Calculated properties

Task: estimate the GGA-PBEsol result for Cs2K2Mg4SbP3 (space group I4mm).
Answer: volume of the conventional unit cell 687.1 Å³ and number of formula units Z 2

Q: What does r²SCAN give for PbHf2O5 (space group C2/m)?
A: The volume of the conventional unit cell is 448.3 Å³, the number of atoms in the cell is 32 and the volume per atom is 14.01 Å³.

Q: What does MACE-MPA-0 (machine-learned potential) give for Ga2Al2N3P (space group #8)?
A: The volume of the conventional unit cell (Z = 2) is 215.4 Å³ and the volume per atom is 13.46 Å³.

Task: estimate the GGA-PBEsol result for Ge (space group P42/mnm).
Answer: volume of the conventional unit cell (12 atoms) 311.6 Å³

Q: What does PET-OMAD-S (machine-learned potential) give for NaNCO (space group #63)?
A: The volume of the conventional unit cell (16 atoms) is 232.0 Å³.

Q: What does PBE+U give for Cr2SbFeO6 (space group #146)?
A: The volume of the conventional unit cell (hexagonal axes) is 342.3 Å³ and the number of atoms in the cell is 30.

Q: What does r²SCAN+SOC give for Mo2BGa (space group #194)?
A: The volume of the conventional unit cell (8 atoms) is 108.2 Å³.

Q: What does GGA-PBEsol give for wurtzite CdTe?
A: The volume of the conventional unit cell (Z = 2) is 136.7 Å³.

Task: estimate the r²SCAN+rVV10 result for Ca2Bi2Se5 (space group #164).
Answer: volume of the conventional unit cell 249.8 Å³, number of atoms in the cell 9 and volume per atom 27.75 Å³

Q: What does HSE06 give for Ba4SnGeO8 (space group #6)?
A: The volume of the conventional unit cell is 262.0 Å³ and the number of formula units Z is 1.

Task: estimate the MACE-MPA-0 (machine-learned potential) result for tetragonal Sr3Ru2O7.
Answer: volume of the conventional unit cell (Z = 2) 324.0 Å³

Task: estimate the PET-OMat-S (machine-learned potential) result for Ba3Sr3P3I2Cl (space group #8).
Answer: volume of the conventional unit cell (24 atoms) 884.7 Å³ and volume per atom 36.86 Å³

Q: What does rev-vdW-DF2 give for TaSn2S3Te3 (space group #8)?
A: The volume of the conventional unit cell is 489.9 Å³ and the number of formula units Z is 2.

Task: estimate the r²SCAN result for YZrF6 (space group #225).
Answer: volume of the conventional unit cell 629.3 Å³ and number of atoms in the cell 32

Q: What does LDA give for 3C-GeC?
A: The volume of the conventional unit cell is 93.75 Å³ and the number of formula units Z is 4.

Task: estimate the r²SCAN+rVV10 result for Cs2Sn4Se9 (space group #5).
Answer: volume of the conventional unit cell (Z = 2) 984.0 Å³ and volume per atom 32.80 Å³

Task: estimate the PET-OMat-S (machine-learned potential) result for Ge3SnSe2Te2 (space group P4mm).
Answer: volume of the conventional unit cell 216.4 Å³ and number of formula units Z 1

Q: What does r²SCAN+rVV10 give for TlF (space group #129)?
A: The volume of the conventional unit cell is 81.36 Å³ and the number of atoms in the cell is 4.

Q: What does PBE+U give for Ba4MnTaO8 (space group #65)?
A: The volume of the conventional unit cell is 453.9 Å³ and the number of formula units Z is 2.

Task: estimate the MACE-MPA-0 (machine-learned potential) result for ordered Cd0.25Zn0.75Te (space group #115).
Answer: volume of the conventional unit cell (8 atoms) 251.7 Å³

Q: What does r²SCAN+U give for MgV2O3 (space group #71)?
A: The volume of the conventional unit cell is 118.1 Å³, the number of atoms in the cell is 12 and the volume per atom is 9.840 Å³.

Task: estimate the HSE06 result for CaY2Pt2Au (space group #107).
Answer: volume of the conventional unit cell 530.6 Å³, number of formula units Z 4 and volume per atom 22.11 Å³

Q: What does r²SCAN give for LiGd5 (space group Pmma)?
A: The volume of the conventional unit cell (Z = 2) is 379.8 Å³ and the volume per atom is 31.65 Å³.

Task: estimate the r²SCAN result for TaWB2 (space group #26).
Answer: volume of the conventional unit cell 86.16 Å³ and number of atoms in the cell 8

Q: What does r²SCAN+rVV10 give for RaSr2Sb2 (space group #164)?
A: The volume of the conventional unit cell is 219.1 Å³ and the number of formula units Z is 1.

Task: estimate the TM result for ThCu2Sb2 (space group P-3m1).
Answer: volume of the conventional unit cell 112.8 Å³ and number of formula units Z 1

Q: What does rev-vdW-DF2 give for ZrWS4 (space group #10)?
A: The volume of the conventional unit cell is 116.9 Å³ and the number of formula units Z is 1.

Task: estimate the PW91 result for AlSb.
Answer: volume of the conventional unit cell (Z = 4) 244.4 Å³

Q: What does GGA-PBE give for TiHfCN (space group #160)?
A: The volume of the conventional unit cell (hexagonal axes, Z = 3) is 132.6 Å³.

Task: estimate the r²SCAN result for KPdH (space group #63).
Answer: volume of the conventional unit cell (12 atoms) 264.7 Å³

Task: estimate the r²SCAN result for PbNbS2 (space group #187).
Answer: volume of the conventional unit cell (Z = 1) 83.60 Å³

Q: What does r²SCAN give for CsLiTl2F6 (space group #216)?
A: The volume of the conventional unit cell is 642.4 Å³ and the number of formula units Z is 4.